[HSE06+D3(BJ)] Ca2FeO3Br in P4/nmm (remark: not the ground state): unit cell volume = 210.0 Å³, number of formula units Z = 2
[r2SCAN+rVV10] ErBiCl₆ in C2: unit cell volume = 479.7 Å³, number of atoms in the cell = 16
[r2SCAN+rVV10] Li₄MnZr₂I₁₂ in P3̄1m: unit cell volume (19 atoms) = 610.5 Å³
[r2SCAN-L] CdCoNiPb in F-43m: unit cell volume (Z = 4) = 265.0 Å³, volume per atom = 16.56 Å³
[PET-OMat-S (machine-learned potential)] Zn₂ScPd₃ in P4/mmm: unit cell volume = 94.28 Å³, number of formula units Z = 1
[r2SCAN meta-GGA] KBICl3 in P21: unit cell volume = 359.9 Å³, number of formula units Z = 2
[PET-OMat-S (machine-learned potential)] TiFeO₃ in Cmcm: unit cell volume = 204.7 Å³, number of atoms in the cell = 20
[r2SCAN meta-GGA] LuScCm₂O₆ in P2₁/c: unit cell volume = 269.0 Å³, number of atoms in the cell = 20, volume per atom = 13.45 Å³
[r2SCAN+rVV10] LiIBr₅ in P1̄: unit cell volume = 453.5 Å³, number of atoms in the cell = 14, volume per atom = 32.39 Å³
[r2SCAN meta-GGA] Na₂SiS₃ in P2₁/c: unit cell volume = 543.6 Å³, number of formula units Z = 4
[r2SCAN meta-GGA] Sc₂CrReCSi₂ in P1: unit cell volume = 103.8 Å³, number of atoms in the cell = 7, volume per atom = 14.83 Å³
[r2SCAN meta-GGA] MgNbRu2 in P4/mmm: unit cell volume = 60.36 Å³, number of formula units Z = 1